orthorhombic LaY3In4 (Pmma) by r2SCAN → average QTAIM charge of La 1.09 e, average QTAIM charge of Y 1.40 e, average QTAIM charge of In -1.32 e
tetragonal AuPd (I41/amd), in the AuCu lattice by HSE06 → calculated VBM–CBM gap 0.0 eV
monoclinic Nd4SmN4 (C2/m) by r2SCAN → shear modulus 72 GPa, Young's modulus 176 GPa
monoclinic LaZnCl5 (C2/c) by r²SCAN + SOC → spin splitting ΔEVB 0.00 meV, spin-splitting coefficient αVB 0.00 eV Å, conduction-electron spin splitting 0.00 meV, CB spin-splitting coefficient α 0.00 eV Å
monoclinic SrCa2YSe4 (P2/m) by r²SCAN+rVV10 → shortest Ca–Se distance 2.91 Å, shortest Y–Se distance 2.92 Å, shortest Sr–Se distance 3.02 Å
Li4Ni3Co3Sn2O16 (Cm) by r²SCAN+U → volume 10 A^3/atom
chalcopyrite copper gallium sulfide, -1% [110] uniaxial strain by PET-OMat-S (machine-learned potential) → lowest ω_opt(Γ) (< 0 if imaginary) 76.01 cm^-1
monoclinic PuZrF7 (P21) by r2SCAN → formation energy relative to the convex hull 48 meV/atom, cohesion energy 5.74 eV atom⁻¹, crystallographic density Dx 5.13 g/cm3, formation energy with SOC -4.048 eV atom⁻¹
C10H12N2O10S2Zn (P21/c) by r²SCAN+rVV10 → shortest H–O distance 0.97 Å, shortest N–H distance 1.03 Å, shortest H–C distance 1.08 Å, shortest C–O distance 1.28 Å, distance between nearest carbon atoms 1.36 Å, shortest O–S distance 1.45 Å
tetragonal Mg2ZrFeRh4 (P4/mmm) by r2SCAN → volume 15 A^3/atom
orthorhombic Zr6RhCu5 (Cmmm) by r2SCAN → partial DOS of Zr 4d states at EF per eV and Zr atom 1.09, partial DOS of Rh 4d states at EF per eV and Rh atom 0.31, partial DOS of Cu 3d states at EF per eV and Cu atom 0.17
triclinic C9H10Br3NO (P-1) by r²SCAN+rVV10 → stiffness coefficient c44 8.0 GPa, stiffness coefficient c55 11.2 GPa, stiffness coefficient c66 7.5 GPa, stiffness coefficient c14 -1.2 GPa, stiffness coefficient c15 -2.7 GPa, stiffness coefficient c16 0.8 GPa